MgCu5 (P6/mmm) was studied in DFT-PBEsol, where its unit cell volume (Z = 1) equals 80.62 Å³ and its volume per atom equals 13.44 Å³. Within DFT-PBEsol, ScInCdAl (Pmmm) is found to have a unit cell volume (4 atoms) of 78.87 Å³. Within HISS, Zn4SeS2Te (Cm) is found to have a unit-cell volume of 359.9 Å³, a number of formula units Z of 2 and a volume per atom of 22.49 Å³. Within PET-OMat-S (machine-learned potential), CrWN2 (P-3m1) is found to have a unit-cell volume (Z = 1) of 37.41 Å³. LaPt4B4 (P42/n) was studied in DFT (r2SCAN), where its conventional cell volume equals 249.3 Å³, its number of formula units Z equals 2 and its volume per atom equals 13.85 Å³. CuHg2GaTe2S2 (C2) was studied in hybrid DFT (HSE06), where its volume of the conventional unit cell equals 424.3 Å³ and its number of formula units Z equals 2. Ti2MoVSi4 (Pmmm) was studied in revTPSS, where its volume of the unit cell equals 110.3 Å³ and its number of formula units Z equals 1. Within DFT (r2SCAN), Zn4Sn2SeS3Cl8 (P2/c) is found to have a unit cell volume (36 atoms) of 946.4 Å³ and a volume per atom of 26.29 Å³.